In3Te4 (space group R-3m), +4.5% shear strain between [11-20] and [0001] by r²SCAN+D3(BJ) => density of electronic states g(E) within roughly 0.2 eV on either side of the Fermi level 0.194 states/eV per atom, strain-induced change in total energy 2.036 meV atom⁻¹, shear stress component 0.464 GPa
MgSc₃Zn, thin film exposing the (010) face, ~10 Å slab cut parallel to {001} of the tetragonal parent structure, with Li occupying the outermost Sc sites by r2SCAN meta-GGA => density of electronic states g(E) within roughly 0.2 eV on either side of the Fermi level 0.702 states/eV per atom
Al₅S₈ (space group F-43m), (001) facet, slab thickness = 14.7 Å by r²SCAN+D3(BJ)-ATM => density of electronic states g(E) within roughly 0.2 eV on either side of the Fermi level 0.380 states/eV per atom
Mg3La3Zn2Al (space group P-62m) by r2SCAN meta-GGA => density of electronic states g(E) within roughly 0.2 eV on either side of the Fermi level 0.740 states/eV per atom